nickel monoxide (NiO) (Fm-3m, #225) | PBE+U (remark: not the ground state) | net magnetisation per formula unit: 2.0 Bohr magnetons